Simulation summary

| Compound | Symmetry | Functional | Remark | Result |
|---|---|---|---|---|
| Li3Sc(BO3)2 | No. 1 | hybrid DFT (HSE06) | - | unit cell volume 112.9 Å³; number of atoms in the cell 12; volume per atom 9.410 Å³ |
| Si2GeO6 | No. 21 | DFT-LDA | - | unit cell volume (Z = 2) 259.3 Å³; volume per atom 14.40 Å³ |
| α-Al2O3 | R-3c | DFT (PBEsol) | - | unit cell volume (hexagonal axes) 256.9 Å³; number of atoms in the cell 30; volume per atom 8.564 Å³ |
| Ba2YOsO6 | Fm-3m | MACE-MPA-0 (machine-learned potential) | not the ground state | unit cell volume 606.4 Å³; number of formula units Z 4; volume per atom 15.16 Å³ |
| HgZnSTe | No. 160 | optB88-vdW | - | unit cell volume (hexagonal axes) 341.9 Å³; number of formula units Z 3 |
| rock-salt HfN | No. 225 | RPBE | - | unit cell volume (8 atoms) 95.91 Å³; volume per atom 11.99 Å³ |
| KScSiSe4 | P21/m | r2SCAN+rVV10 | - | unit cell volume (14 atoms) 366.0 Å³; volume per atom 26.14 Å³ |
| SnGe3 | No. 115 | DFT (PBE) | - | unit cell volume 107.7 Å³; number of formula units Z 1; volume per atom 26.93 Å³ |
| Tb2O2(CO3) | No. 63 | DFT (r2SCAN) | - | unit cell volume (Z = 4) 392.0 Å³ |
| Ga4AlAsPSb3 | No. 8 | PET-MAD-S 1.6+D3(BJ) (machine-learned potential) | - | unit cell volume (20 atoms) 507.0 Å³; volume per atom 25.35 Å³ |
| PrSbTe | No. 129 | DFT (PBEsol) | - | unit cell volume 175.7 Å³; number of atoms in the cell 6 |
| fcc Ti | - | CHGNet 0.3.0 (machine-learned potential) | - | unit cell volume 69.72 Å³; number of atoms in the cell 4 |
| Al16O23 | No. 1 | r2SCAN+rVV10 | - | unit cell volume (39 atoms) 347.9 Å³; volume per atom 8.920 Å³ |
| HfZr2C3 | No. 164 | DFT (r2SCAN) | - | unit cell volume 77.28 Å³; number of formula units Z 1; volume per atom 12.88 Å³ |
| BaSr2Pb3Se5S | No. 1 | DFT (r2SCAN) | - | unit cell volume 369.2 Å³; number of atoms in the cell 12 |
| Sr2YInSe5 | No. 36 | MACE-MPA-0 (machine-learned potential) | - | unit cell volume 1024 Å³; number of formula units Z 4; volume per atom 28.44 Å³ |